Calculated properties

[r²SCAN+rVV10] InSbSe3 (Pnma, #62): isochoric heat capacity (50 K) = 54.5 J/(mol K), isochoric heat capacity (100 K) = 94.5 J/(mol K), isochoric heat capacity (200 K) = 115.5 J/(mol K), isochoric heat capacity (298 K) = 120.5 J/(mol K), isochoric heat capacity (600 K) = 123.5 J/(mol K), isochoric heat capacity (1000 K) = 124.5 J/(mol K)
[r²SCAN+U] MgMn2SnO6 (R3, #146): isochoric heat capacity (50 K) = 17 J/(mol K), isochoric heat capacity (100 K) = 62 J/(mol K), isochoric heat capacity (200 K) = 145 J/(mol K), isochoric heat capacity (298 K) = 189 J/(mol K), isochoric heat capacity (600 K) = 232 J/(mol K), isochoric heat capacity (1000 K) = 243 J/(mol K)
[r2SCAN meta-GGA] SrZnPdF6 (P312): isochoric heat capacity (50 K) = 49.5 J/(mol K), isochoric heat capacity (100 K) = 108.9 J/(mol K), isochoric heat capacity (200 K) = 174.6 J/(mol K), isochoric heat capacity (298 K) = 198.9 J/(mol K), isochoric heat capacity (600 K) = 217.8 J/(mol K), isochoric heat capacity (1000 K) = 222.3 J/(mol K)
[r²SCAN+rVV10] CsAgBr2 (P4/nmm, #129): isochoric heat capacity (50 K) = 69.6 J/(mol K), isochoric heat capacity (100 K) = 89.2 J/(mol K), isochoric heat capacity (200 K) = 96.8 J/(mol K), isochoric heat capacity (298 K) = 98.4 J/(mol K), isochoric heat capacity (600 K) = 99.6 J/(mol K), isochoric heat capacity (1000 K) = 99.6 J/(mol K)
[r2SCAN meta-GGA] TmCuSi (P63/mmc, #194): isochoric heat capacity (50 K) = 23.4 J/(mol K), isochoric heat capacity (100 K) = 46.2 J/(mol K), isochoric heat capacity (200 K) = 63.9 J/(mol K), isochoric heat capacity (298 K) = 69.3 J/(mol K), isochoric heat capacity (600 K) = 73.5 J/(mol K), isochoric heat capacity (1000 K) = 74.4 J/(mol K)
[r2SCAN meta-GGA] HfP2S6 (P42/m, #84): isochoric heat capacity (50 K) = 49.5 J/(mol K), isochoric heat capacity (100 K) = 104.4 J/(mol K), isochoric heat capacity (200 K) = 162.0 J/(mol K), isochoric heat capacity (298 K) = 189.0 J/(mol K), isochoric heat capacity (600 K) = 214.2 J/(mol K), isochoric heat capacity (1000 K) = 220.5 J/(mol K)
[r²SCAN+rVV10] MoO2Cl2·H2O (Pmn21, #31): isochoric heat capacity (50 K) = 36.8 J/(mol K), isochoric heat capacity (100 K) = 75.2 J/(mol K), isochoric heat capacity (200 K) = 120.8 J/(mol K), isochoric heat capacity (298 K) = 141.6 J/(mol K), isochoric heat capacity (600 K) = 166.4 J/(mol K), isochoric heat capacity (1000 K) = 177.6 J/(mol K)
[r2SCAN meta-GGA] V2CP MAX phase (P63/mmc, #194): isochoric heat capacity (50 K) = 3.6 J/(mol K), isochoric heat capacity (100 K) = 24.0 J/(mol K), isochoric heat capacity (200 K) = 58.8 J/(mol K), isochoric heat capacity (298 K) = 76.0 J/(mol K), isochoric heat capacity (600 K) = 92.4 J/(mol K), isochoric heat capacity (1000 K) = 97.2 J/(mol K)